Calculations on AuCuSbBi (P3m1) with GGA-PBEsol yield a conventional cell volume of 87.59 Å³, a number of atoms in the cell of 4 and a volume per atom of 21.90 Å³.
With GGA-PBEsol, we obtain for FePd (Pm$\bar{3}$m) (remark: not the ground state) a conventional cell volume of 26.96 Å³ and a number of formula units Z of 1.
Calculations on YSc$_4$N$_5$ (C2/m) with r²SCAN yield a conventional cell volume of 482.0 Å³ and a number of atoms in the cell of 40.
Calculations on K$_3$SrHf$_2$W$_2$O$_{12}$ (P$\bar{4}$m2) with r2SCAN+rVV10 yield a conventional cell volume (Z = 1) of 257.8 Å³.
With GGA-PBEsol, we obtain for TiCrC (R3m) a conventional cell volume (hexagonal axes) of 99.44 Å³ and a number of formula units Z of 3.
With rVV10, we obtain for C$_6$H$_6$INO (P2$_1$) a conventional cell volume of 339.6 Å³, a number of atoms in the cell of 30 and a volume per atom of 11.32 Å³.
With r²SCAN, we obtain for claudetite II (As$_2$O$_3$) (P2$_1$/c) a conventional cell volume (20 atoms) of 326.0 Å³ and a volume per atom of 16.30 Å³.
Calculations on Ti$_3$Sb (Cmcm) with GGA-PBEsol yield a conventional cell volume of 273.5 Å³ and a number of atoms in the cell of 16.
With GGA-PBEsol, we obtain for Si$_5$C$_4$Ge (Cm) a conventional cell volume of 239.1 Å³ and a number of formula units Z of 2.
With PET-MAD-S 1.6 (machine-learned potential), we obtain for ordered Ge$_{0.25}$Si$_{0.75}$C (Pmm2) a conventional cell volume (8 atoms) of 85.89 Å³.
With r2SCAN+rVV10, we obtain for MgZn3Sb8O16 (C222) a conventional cell volume of 849.5 Å³ and a number of formula units Z of 2.
With r²SCAN, we obtain for ZrTi$_2$Si$_6$ (Cmcm) a conventional cell volume of 542.2 Å³, a number of formula units Z of 4 and a volume per atom of 15.06 Å³.
Calculations on Mo$_2$BeB (Amm2) with r²SCAN yield a conventional cell volume of 86.40 Å³ and a number of formula units Z of 2.
With r2SCAN+rVV10, we obtain for Ba2InBiSb (P21/m) a conventional cell volume of 391.8 Å³ and a number of formula units Z of 2.
Calculations on CrPd16Si15 (Cm) with r²SCAN yield a conventional cell volume (64 atoms) of 947.8 Å³.
Calculations on Co4NiGe (P-6m2) with r²SCAN yield a conventional cell volume (6 atoms) of 67.73 Å³.
Calculations on Li$_2$CrO$_2$F (P$\bar{3}$m1) with r2SCAN+U yield a conventional cell volume of 51.12 Å³ and a number of formula units Z of 1.
Calculations on NaCl-type ScAs with GGA-PBE yield a conventional cell volume (Z = 4) of 165.4 Å³ and a volume per atom of 20.67 Å³.
Calculations on KLiTa2O6 (R3) with SevenNet-l3i5 (machine-learned potential) yield a conventional cell volume (hexagonal axes) of 386.4 Å³, a number of atoms in the cell of 30 and a volume per atom of 12.88 Å³.
Calculations on hexagonal WC (P$\bar{6}$m2) with LDA yield a conventional cell volume (2 atoms) of 20.29 Å³.
With r2SCAN+rVV10, we obtain for Hg$_2$As$_3$Br (C2/c) a conventional cell volume of 610.3 Å³ and a number of formula units Z of 4.
Calculations on NaMgF$_3$ (Pnma) with r²SCAN yield a conventional cell volume of 222.2 Å³ and a number of formula units Z of 4.
With PET-OMat-S (machine-learned potential), we obtain for In$_4$GaAs$_5$ (I$\bar{4}$) a conventional cell volume of 567.7 Å³ and a number of formula units Z of 2.
Calculations on ordered Ge$_{0.375}$Si$_{0.625}$ (P$\bar{4}$m2) with r²SCAN yield a conventional cell volume (8 atoms) of 167.9 Å³ and a volume per atom of 20.99 Å³.
With r2SCAN+U, we obtain for NiFe2O4 (P4122) a conventional cell volume of 291.8 Å³ and a number of atoms in the cell of 28.
With r²SCAN, we obtain for Ba$_2$IrO$_5$ (Pnma) a conventional cell volume (Z = 4) of 482.6 Å³.
Calculations on HfZr5Ga3N3 (Cm) with GGA-PBEsol yield a conventional cell volume of 376.3 Å³ and a number of atoms in the cell of 24.
With r²SCAN, we obtain for Ti15IrSi16 (Cm) a conventional cell volume (Z = 2) of 937.6 Å³.
Calculations on Nb3NiSi3 (Immm) with r²SCAN yield a conventional cell volume of 418.3 Å³, a number of atoms in the cell of 28 and a volume per atom of 14.94 Å³.
With SevenNet-0 (machine-learned potential), we obtain for TaHg$_3$ (Pm$\bar{3}$m) a conventional cell volume (4 atoms) of 83.15 Å³ and a volume per atom of 20.79 Å³.
With r2SCAN+U, we obtain for Fe$_3$Al$_2$B$_3$O$_{12}$ (Ia$\bar{3}$d) a conventional cell volume (160 atoms) of 1294 Å³.
With PET-OMAD-S+D3(BJ) (machine-learned potential), we obtain for InSe (Pnnm) a conventional cell volume of 189.1 Å³ and a number of atoms in the cell of 8.